Computed values

Task: estimate the r²SCAN result for CaAgInF6 [P42nm].
Answer: S_vib(50 K) 37.8 J/(mol K), S_vib(100 K) 96.3 J/(mol K), S_vib(200 K) 198.0 J/(mol K), S_vib(298 K) 272.7 J/(mol K), S_vib(600 K) 419.4 J/(mol K) and S_vib(1000 K) 531.0 J/(mol K)

Q: What does r²SCAN give for Hf2Mn3Si [C2/m]?
A: The energy above hull (E_hull) is 60 meV per atom, the cohesive energy is 4.91 eV atom⁻¹, the DOS at the Fermi level is 0.67 per eV per atom, the γ_bare is 9.48 mJ/(mol K²), the crystallographic density Dx is 10.1 g/cc and the E_form (SOC) is -0.402 eV atom⁻¹.

Q: What does PBEsol+DMFT give for ZrTaV4 [F-43m]?
A: The electronic heat capacity coefficient is 36.162 mJ/(mol K²).

Task: estimate the r2SCAN+rVV10, harmonic result for Ag2TeS3 [Cc].
Answer: maximum phonon frequency (r2SCAN) 364 cm^-1, phonon entropy at 298 K calculated with r2SCAN 243.0 J/(mol K), most negative vibrational frequency with the r2SCAN meta-GGA (0 if all frequencies are real) 0 cm^-1, 1D u_rms(Ag) at 0 K (r2SCAN) 0.0569 Å, average vibrational frequency of Ag (r2SCAN) 67 cm^-1 and Ag-sublattice mean force constant at the r2SCAN level 43 N/m

Task: estimate the r²SCAN result for Nb4Mn2In5 [P2/m].
Answer: energy above hull (E_hull) 107 meV per atom, cohesive energy 4.02 eV atom⁻¹, DOS at the Fermi level 0.43 per eV per atom, γ_bare 11.1 mJ/(mol K²) and crystallographic density Dx 8.45 g/cc

Task: estimate the r²SCAN result for K4Sc3US8 [R-3m].
Answer: energy above hull (E_hull) 18 meV per atom, cohesive energy 4.75 eV atom⁻¹, DOS at the Fermi level 0.08 per eV per atom, γ_bare 3.2 mJ/(mol K²), crystallographic density Dx 3.39 g/cc and E_form (SOC) -1.956 eV atom⁻¹

Q: What does PBEsol+DMFT give for ScRhAu2 [I4/mmm]?
A: The electronic heat capacity coefficient is 2.772 mJ/(mol K²).

Task: estimate the r²SCAN result for PbEuTeO6 [P312].
Answer: energy above hull (E_hull) 95 meV per atom, cohesive energy 4.36 eV atom⁻¹, DOS at the Fermi level 0.50 per eV per atom, γ_bare 10.62 mJ/(mol K²), crystallographic density Dx 7.23 g/cc and E_form (SOC) -1.629 eV atom⁻¹

Task: estimate the r²SCAN result for CuGa2 [Fm-3m].
Answer: energy above hull (E_hull) 0.0 meV per atom, cohesive energy 3.29 eV atom⁻¹, DOS at the Fermi level 0.29 per eV per atom, γ_bare 2.04 mJ/(mol K²) and crystallographic density Dx 7.09 g/cc

Task: estimate the r²SCAN result for IrInGa [Pnma].
Answer: energy above hull (E_hull) 3 meV per atom, cohesive energy 4.52 eV atom⁻¹, DOS at the Fermi level 0.28 per eV per atom, γ_bare 1.98 mJ/(mol K²), crystallographic density Dx 12.19 g/cc and E_form (SOC) -0.384 eV atom⁻¹

Q: What does PBEsol+DMFT give for MoRu3 [P63/mmc]?
A: The electronic heat capacity coefficient is 11.152 mJ/(mol K²).

Q: What does r²SCAN give for Y2PdPt [Pmc21]?
A: The energy above hull (E_hull) is 0.0 meV per atom, the cohesive energy is 5.65 eV atom⁻¹, the DOS at the Fermi level is 0.62 per eV per atom, the γ_bare is 5.80 mJ/(mol K²), the crystallographic density Dx is 8.99 g/cc and the E_form (SOC) is -1.130 eV atom⁻¹.

Q: What does r2SCAN+rVV10 give for amorphous Ge48Si16S36 (remark: a learned potential made the glass)?
A: The S_vib at T = 300 K is 3.62 k_B per atom and the ZPVE is 42.0 meV per atom.

Task: estimate the r²SCAN result for non-crystalline Co–Fe–Ga–B (55 at.% Co, 22 at.% Fe, 8 at.% Ga and 15 at.% B) (remark: a learned potential made the glass).
Answer: S_vib at T = 300 K 3.27 k_B per atom and ZPVE 44.0 meV per atom

Q: What does PBEsol+DMFT give for TaNbCo3Cu [R3m]?
A: The electronic heat capacity coefficient is 18.390 mJ/(mol K²).

Q: What does r²SCAN give for HfCrSi [Pnma]?
A: The cohesive energy is 5.44 eV atom⁻¹, the DOS at the Fermi level is 0.53 per eV per atom, the γ_bare is 3.72 mJ/(mol K²), the crystallographic density Dx is 9.04 g/cc and the E_form (SOC) is -0.600 eV atom⁻¹.

Q: What does r²SCAN give for LaMg11Ag [C2/m]?
A: The energy above hull (E_hull) is 0.0 meV per atom, the cohesive energy is 2.08 eV atom⁻¹, the DOS at the Fermi level is 0.38 per eV per atom, the γ_bare is 11.7 mJ/(mol K²) and the crystallographic density Dx is 2.82 g/cc.

Task: estimate the r²SCAN result for Pt7InP2 [I4/mmm].
Answer: energy above hull (E_hull) 59 meV per atom, cohesive energy 5.34 eV atom⁻¹, DOS at the Fermi level 0.24 per eV per atom, γ_bare 5.6 mJ/(mol K²), crystallographic density Dx 16.31 g/cc and E_form (SOC) -0.404 eV atom⁻¹

Q: What does r2SCAN+rVV10 give for Ba2NiGa [R3m]?
A: The energy above hull (E_hull) is 44 meV per atom, the cohesive energy is 3.34 eV atom⁻¹, the DOS at the Fermi level is 0.86 per eV per atom, the γ_bare is 8.08 mJ/(mol K²) and the crystallographic density Dx is 4.77 g/cc.

Q: What does r²SCAN give for Rh2Pt6Cu [C2/m]?
A: The energy above hull (E_hull) is 31 meV per atom, the cohesive energy is 5.48 eV atom⁻¹, the DOS at the Fermi level is 1.15 per eV per atom, the γ_bare is 24.48 mJ/(mol K²), the crystallographic density Dx is 18.15 g/cc and the E_form (SOC) is -0.046 eV atom⁻¹.

Task: estimate the PBEsol+DMFT result for HfTiSi [I4/mmm].
Answer: electronic heat capacity coefficient 8.313 mJ/(mol K²)

Q: What does GGA-PBEsol give for InAlBSb3 [Pmn21]?
A: The frequency of the lowest Γ-point optical mode (negative values denote imaginary frequencies) is 33.61 cm^-1, the mean linear expansion coefficient α at 300 K is 4.104 ×10⁻⁶ K⁻¹, the average Grüneisen parameter at 300 K is 0.507, the heat capacity Cp at 300 K is 134.52 J/(mol K) and the standard entropy at 298.15 K is 204.60 J/(mol K).

Q: What does r²SCAN give for Hf4NiRh [I422]?
A: The energy above hull (E_hull) is 35 meV per atom, the cohesive energy is 6.38 eV atom⁻¹, the DOS at the Fermi level is 1.32 per eV per atom, the γ_bare is 18.66 mJ/(mol K²), the crystallographic density Dx is 13.11 g/cc and the E_form (SOC) is -0.460 eV atom⁻¹.

Q: What does r²SCAN give for Ti6PtSb [Pm-3]?
A: The energy above hull (E_hull) is 5 meV per atom, the cohesive energy is 5.11 eV atom⁻¹, the DOS at the Fermi level is 0.74 per eV per atom, the γ_bare is 13.92 mJ/(mol K²), the crystallographic density Dx is 7.52 g/cc and the E_form (SOC) is -0.567 eV atom⁻¹.

Task: estimate the r²SCAN result for CuNbAl2 [P4/mmm].
Answer: frequency of the lowest Γ-point optical mode (negative values denote imaginary frequencies) 146.7 cm^-1, mean linear expansion coefficient α at 300 K 9.209 ×10⁻⁶ K⁻¹, linear thermal expansivity normal to the c-axis at 300 K 9.473 ×10⁻⁶ K⁻¹, linear thermal expansion coefficient parallel to the c axis at 300 K 8.680 ×10⁻⁶ K⁻¹, average Grüneisen parameter at 300 K 1.612 and heat capacity Cp at 300 K 91.08 J/(mol K)

Q: What does r²SCAN give for TaW [Fd-3m]?
A: The S_vib(50 K) is 5.6 J/(mol K), the S_vib(100 K) is 22.6 J/(mol K), the S_vib(200 K) is 50.6 J/(mol K), the S_vib(298 K) is 69.2 J/(mol K), the S_vib(600 K) is 103.2 J/(mol K) and the S_vib(1000 K) is 128.6 J/(mol K).

Q: What does r2SCAN, harmonic give for TiVN2 [R-3m]?
A: The most negative vibrational frequency with the r2SCAN meta-GGA (0 if all frequencies are real) is 0 cm^-1, the maximum phonon frequency (r2SCAN) is 637 cm^-1, the first moment of the normalized r2SCAN phonon density of states is 394 cm^-1, the edge wavenumber ratio ν_high/ν_low for the first gap in the r2SCAN lattice vibration spectrum (1 in the absence of a gap) is 1.22, the phonon zero-point energy computed with the r2SCAN functional is 73.2 meV per atom and the phonon entropy at 298 K calculated with r2SCAN is 62.4 J/(mol K).

Task: estimate the r²SCAN result for Y2Ni3AgGe4 [P-4m2].
Answer: energy above hull (E_hull) 46 meV per atom, cohesive energy 4.67 eV atom⁻¹, DOS at the Fermi level 0.41 per eV per atom, γ_bare 9.8 mJ/(mol K²) and crystallographic density Dx 7.51 g/cc

Q: What does r²SCAN give for Ta2Si [I4/mcm]?
A: The specific heat c at T = 300 K is 0.176 J g⁻¹ K⁻¹ and the molar electronic heat capacity Ce is 1.2 J/(mol K).

Task: estimate the r²SCAN result for La3Cu2B2N3 [I4/mmm].
Answer: energy above hull (E_hull) 87 meV per atom, cohesive energy 5.65 eV atom⁻¹, DOS at the Fermi level 0.37 per eV per atom, γ_bare 8.7 mJ/(mol K²) and crystallographic density Dx 6.90 g/cc

Task: estimate the r²SCAN result for TaZnAl4 [Pmmm].
Answer: energy above hull (E_hull) 120 meV per atom, cohesive energy 4.09 eV atom⁻¹, DOS at the Fermi level 0.30 per eV per atom, γ_bare 4.20 mJ/(mol K²), crystallographic density Dx 6.19 g/cc and E_form (SOC) -0.125 eV atom⁻¹

Q: What does r2SCAN+rVV10 give for SrLaRh [P3m1]?
A: The energy above hull (E_hull) is 129 meV per atom, the cohesive energy is 4.39 eV atom⁻¹, the DOS at the Fermi level is 0.37 per eV per atom, the γ_bare is 2.64 mJ/(mol K²) and the crystallographic density Dx is 5.25 g/cc.